First-principles data

CdMgTe2 (P3m1) was studied in DFT (PBEsol), where its lowest optical phonon at the zone centre (negative if imaginary) equals 31.21 cm⁻¹, its mean linear thermal expansion coefficient at 300 K equals 3.603 10⁻⁶/K, its thermal expansion coefficient across the c axis at 300 K equals 4.357 10⁻⁶/K, its thermal expansion coefficient along the c axis at 300 K equals 2.093 10⁻⁶/K, its mean Grüneisen parameter at 300 K equals 0.356 and its heat capacity at constant pressure at 300 K equals 95.80 J/(mol K). CaCu2Si2 (I4/mmm) was studied in DFT (PBEsol), where its lowest optical phonon at the zone centre (negative if imaginary) equals 106.7 cm⁻¹, its mean linear thermal expansion coefficient at 300 K equals 12.83 10⁻⁶/K, its mean Grüneisen parameter at 300 K equals 1.634, its heat capacity at constant pressure at 300 K equals 116.00 J/(mol K) and its entropy at 298.15 K equals 142.00 J/(mol K). Within DFT (PBEsol), Heusler LuPd2In (Fm-3m) is found to have a lowest optical phonon at the zone centre (negative if imaginary) of 92.70 cm⁻¹, a mean linear thermal expansion coefficient at 300 K of 14.10 10⁻⁶/K, a mean Grüneisen parameter at 300 K of 2.383, a heat capacity at constant pressure at 300 K of 101.76 J/(mol K) and an entropy at 298.15 K of 176.48 J/(mol K). GaInP2 (P3m1) was studied in DFT (PBEsol), where its lowest optical phonon at the zone centre (negative if imaginary) equals 59.98 cm⁻¹, its mean linear thermal expansion coefficient at 300 K equals 4.615 10⁻⁶/K, its thermal expansion coefficient across the c axis at 300 K equals 4.812 10⁻⁶/K, its thermal expansion coefficient along the c axis at 300 K equals 4.223 10⁻⁶/K, its mean Grüneisen parameter at 300 K equals 0.617 and its heat capacity at constant pressure at 300 K equals 89.40 J/(mol K).